With r2SCAN with HSE06 band edges, we obtain for Al_Si in AsCdPSi (Cc) (growth conditions most conducive to defect formation) a defect formation enthalpy with the Fermi energy at midgap of 0.15 eV.
Calculations on H_i in AlAs3In2 (I-4m2) (growth conditions most conducive to defect formation) with r2SCAN+rVV10 with HSE06 band edges yield a defect formation enthalpy with the Fermi energy at midgap of 1.73 eV.
Calculations on V_As in pyrite-type platinum diarsenide (growth conditions most conducive to defect formation) with r2SCAN with HSE06 band edges (remark: further charges may be stable) yield a defect formation enthalpy with the Fermi energy at midgap of 2.48 eV.
With r2SCAN with HSE06 band edges, we obtain for V_O in xenotime-type holmium(III) arsenate (growth conditions most conducive to defect formation) (remark: further charges may be stable) a defect formation enthalpy with the Fermi energy at midgap of 0.58 eV.